Compound, Space group, Case, Method, Remark, Highest optical phonon frequency at Γ [1/cm]
GaCo2Y2, "Immm, orthorhombic", -, hybrid DFT (HSE06), without LO-TO splitting, 292
C3Ge2Si, "P3m1, trigonal", -, DFT (r2SCAN), without LO-TO splitting, 848
Cd2AsI, "I-42d, tetragonal", -, PET-OMAD-S (machine-learned potential), without LO-TO splitting, 244
MgPbP2O8, C2/m, -, PET-OMAD-S (machine-learned potential), without LO-TO splitting, 1193
GaLaSe2, "P2_1, monoclinic", +2% biaxial strain in the (001) plane, DFT (PBEsol), without LO-TO splitting, 214
CuC2NH2Br, "P-1, triclinic", -, r2SCAN+D3(BJ), without LO-TO splitting, 3191
GeF4, "I-43m, cubic", at 4 GPa, MACE-MPA-0+D3(BJ) (machine-learned potential), without LO-TO splitting, 690
SrScIr2Ga2, P-3m1, -, hybrid DFT (HSE06), without LO-TO splitting, 268
Rh3AsP, I212121, -, DFT (r2SCAN), without LO-TO splitting, 410
NaRbTeCl6, "P312, trigonal", -3.6% uniaxial strain along [1-100], DFT (r2SCAN), without LO-TO splitting, 278
GaB2P2Sb, "P3m1, trigonal", -, DFT (PBEsol), without LO-TO splitting, 717
Sb16Se21S3, "P-1, triclinic", -, r2SCAN+rVV10, without LO-TO splitting, 313